* C6H7NO3S (space group P21/c): r2SCAN+rVV10 field gradient Vzz (N) 2.68 ×10²¹ V/m², field gradient's asymmetry (N) 0.29, quadrupole coupling size (N) 1.32 MHz, highest NQR line (N) 1.09 MHz, field gradient Vzz (S) -0.96 ×10²¹ V/m², field gradient's asymmetry (S) 0.92
* La-Cu-Zn compound LaCu5Zn7 (space group Imm2): DFT-r2SCAN field gradient Vzz (La) 9.62 ×10²¹ V/m², field gradient's asymmetry (La) 0.03, quadrupole coupling size (La) 47.9 MHz, highest NQR line (La) 10.3 MHz
* MnTiSe3 (space group P21/m): r2SCAN+rVV10 field gradient Vzz (Mn) -0.89 ×10²¹ V/m², field gradient's asymmetry (Mn) 0.88, quadrupole coupling size (Mn) 7.12 MHz, highest NQR line (Mn) 1.92 MHz, field gradient Vzz (Ti) -0.78 ×10²¹ V/m², field gradient's asymmetry (Ti) 0.55
* Sr2PtAgZn6 (space group C2/m): DFT-r2SCAN field gradient Vzz (Sr) 3.27 ×10²¹ V/m², field gradient's asymmetry (Sr) 0.74, quadrupole coupling size (Sr) 24.1 MHz, highest NQR line (Sr) 3.83 MHz, field gradient Vzz (Ag) -7.74 ×10²¹ V/m²
* Zr5GaSi3 (space group P63/mcm): DFT-r2SCAN field gradient Vzz (Ga) 3.41 ×10²¹ V/m², field gradient's asymmetry (Ga) 0.00, quadrupole coupling size (Ga) 14.1 MHz, highest NQR line (Ga) 7.06 MHz, field gradient Vzz (Si) -2.00 ×10²¹ V/m², field gradient's asymmetry (Si) 0.90
* Th2ZrB6C3 (space group P6/mmm): DFT-r2SCAN field gradient Vzz (Th) -11.3 ×10²¹ V/m², field gradient's asymmetry (Th) 0.00, quadrupole coupling size (Th) 852 MHz, highest NQR line (Th) 255 MHz, field gradient Vzz (Zr) 0.65 ×10²¹ V/m², field gradient's asymmetry (Zr) 0.00
* Rb3AuS2 (space group R-3c): r2SCAN+rVV10 field gradient Vzz (Rb) 2.90 ×10²¹ V/m², field gradient's asymmetry (Rb) 0.96, quadrupole coupling size (Rb) 9.37 MHz, highest NQR line (Rb) 5.35 MHz, field gradient Vzz (S) 10.3 ×10²¹ V/m², field gradient's asymmetry (S) 0.00
* NaSbPo2 (space group C2/c): r2SCAN+rVV10 field gradient Vzz (Na) 0.68 ×10²¹ V/m², field gradient's asymmetry (Na) 0.04, quadrupole coupling size (Na) 1.71 MHz, highest NQR line (Na) 0.857 MHz, field gradient Vzz (Sb) 11.1 ×10²¹ V/m², field gradient's asymmetry (Sb) 0.82